Simulation summary

spinel zinc indate in Fd-3m, no. 227 | r2SCAN | modulus of rigidity (G) 64 GPa | E-modulus 170 GPa
C9H13ClN2O2 in P-1, no. 2 | r2SCAN+rVV10 | modulus of rigidity (G) 4.0 GPa | E-modulus 10.7 GPa | transverse contraction ratio 0.35 | D_calc 1.43 g/cc | incompressibility K 11.4 GPa | Ranganathan–Ostoja-Starzewski anisotropy index 8.0
strontium tantalum oxynitride (SrTaO2N) in Pmc2_1, no. 26 | r2SCAN | modulus of rigidity (G) 96.6 GPa | E-modulus 243 GPa | transverse contraction ratio 0.26 | D_calc 7.89 g/cc | incompressibility K 162 GPa | Ranganathan–Ostoja-Starzewski anisotropy index 0.21
Bi6O8S in R-3, no. 148 | r2SCAN | modulus of rigidity (G) 22 GPa | E-modulus 47 GPa
AuCo2Nb2 in P4/mbm, no. 127 | r2SCAN | modulus of rigidity (G) 92.7 GPa | E-modulus 240 GPa | transverse contraction ratio 0.29 | D_calc 11.3 g/cc | incompressibility K 193 GPa | Ranganathan–Ostoja-Starzewski anisotropy index 0.06
RuGaO4 in P2_1/c, no. 14 | r2SCAN | modulus of rigidity (G) 97.7 GPa | E-modulus 256 GPa | transverse contraction ratio 0.31 | D_calc 6.29 g/cc | incompressibility K 222 GPa | Ranganathan–Ostoja-Starzewski anisotropy index 2.5
Cu3CaO4 in Cmmm, no. 65 | r2SCAN | modulus of rigidity (G) 47.5 GPa | E-modulus 125 GPa | transverse contraction ratio 0.31 | D_calc 5.10 g/cc | incompressibility K 81.3 GPa | Ranganathan–Ostoja-Starzewski anisotropy index 7.7
SrGeO3 in P-1 | r2SCAN | modulus of rigidity (G) 32 GPa | E-modulus 86 GPa
Y2Te2S in Ibam, no. 72 | r2SCAN+rVV10 | modulus of rigidity (G) 23.8 GPa | E-modulus 63.0 GPa | transverse contraction ratio 0.33 | D_calc 5.28 g/cc | incompressibility K 58.7 GPa | Ranganathan–Ostoja-Starzewski anisotropy index 0.77
Ag3Mg13 in P-6m2, no. 187 | r2SCAN | modulus of rigidity (G) 30.2 GPa | E-modulus 75.1 GPa | transverse contraction ratio 0.24 | D_calc 3.25 g/cc | incompressibility K 48.9 GPa | Ranganathan–Ostoja-Starzewski anisotropy index 0.15
Ti3Ca2O8 in C2/m, no. 12 | r2SCAN+rVV10 | modulus of rigidity (G) 59 GPa | E-modulus 155 GPa
Cu4S3 in P-3m1 | r2SCAN | modulus of rigidity (G) 23 GPa | E-modulus 64 GPa
Ti6C5 in C2/m, no. 12 | r2SCAN | modulus of rigidity (G) 173 GPa | E-modulus 409 GPa
NiMg4O5 in C2/m, no. 12 | r2SCAN+U | modulus of rigidity (G) 130 GPa | E-modulus 312 GPa | transverse contraction ratio 0.20 | D_calc 4.23 g/cc | incompressibility K 175 GPa | Ranganathan–Ostoja-Starzewski anisotropy index 0.06
Fe3NiP4 in Pm | r2SCAN | modulus of rigidity (G) 124 GPa | E-modulus 296 GPa | transverse contraction ratio 0.20 | D_calc 6.29 g/cc | incompressibility K 162 GPa | Ranganathan–Ostoja-Starzewski anisotropy index 0.10
MgRa2O2F2 in I4/mmm, no. 139 | r2SCAN | modulus of rigidity (G) 30 GPa | E-modulus 80 GPa
Bi3LaGe3Se3S9 in Cc, no. 9 | r2SCAN | modulus of rigidity (G) 20 GPa | E-modulus 48 GPa
ordered PbZr0.5Ti0.5O3 in P4mm, no. 99 | r2SCAN+U | modulus of rigidity (G) 47 GPa | E-modulus 123 GPa [expt.: PbZr0.5Ti0.5O3 (alloy): shear modulus 30 GPa (ceramic, sample possibly porous)]
copper(II) phosphate (Cu3(PO4)2) in P-1, no. 2 | r2SCAN | modulus of rigidity (G) 48.0 GPa | E-modulus 119 GPa | transverse contraction ratio 0.24 | D_calc 4.44 g/cc | incompressibility K 60.3 GPa | Ranganathan–Ostoja-Starzewski anisotropy index 2.7
Fe4ZrSi2 in Pnnm, no. 58 | r2SCAN | modulus of rigidity (G) 76 GPa | E-modulus 194 GPa
Ag2BaSbAs in P4/nmm, no. 129 | r2SCAN+rVV10 | modulus of rigidity (G) 22.7 GPa | E-modulus 60.8 GPa | transverse contraction ratio 0.34 | D_calc 7.32 g/cc | incompressibility K 63.7 GPa | Ranganathan–Ostoja-Starzewski anisotropy index 0.07
CaCr2P2O8 in P-1, no. 2 | r2SCAN+U | modulus of rigidity (G) 39.8 GPa | E-modulus 103 GPa | transverse contraction ratio 0.29 | D_calc 3.46 g/cc | incompressibility K 78.8 GPa | Ranganathan–Ostoja-Starzewski anisotropy index 0.54
TaTiZrSrN4 in R3m, no. 160 | r2SCAN | modulus of rigidity (G) 145 GPa | E-modulus 358 GPa
CdAs2O6 in P-31m | r2SCAN | modulus of rigidity (G) 69.5 GPa | E-modulus 181 GPa | transverse contraction ratio 0.30 | D_calc 5.97 g/cc | incompressibility K 140 GPa | Ranganathan–Ostoja-Starzewski anisotropy index 1.2